glassy Si0.77N0.11H0.12 (density 2.251 g/cm³) by r2SCAN+rVV10 (remark: a learned potential made the glass) → Young's modulus 106 GPa, mean bond length 2.250 Å, formation energy 0.0606 eV/atom, pressure -0.95 GPa
Zr3AuC2 in P63/mmc by r²SCAN → Young's modulus 189 GPa, Poisson ratio 0.31, density 8.71 g/cm³, hydrostatic bulk modulus 167 GPa
glassy Si0.72N0.28 (density 2.273 g/cm³) by r2SCAN+rVV10 (remark: a learned potential made the glass) → Young's modulus 126 GPa, mean coordination 3.63, mean bond length 2.110 Å, formation energy -0.291 eV/atom, pressure -5.3 GPa
amorphous Si88H12 at 2.258 g/cm³ by r2SCAN+rVV10 (remark: a learned potential made the glass) → Young's modulus 104.321 GPa, mean coordination 4.007, mean bond length 2.347 Å, formation energy 0.240 eV/atom, pressure 1.569 GPa
ordered SrMg2In0.75Ga0.75Al0.5N4 in No. 6 by r²SCAN → Young's modulus 164 GPa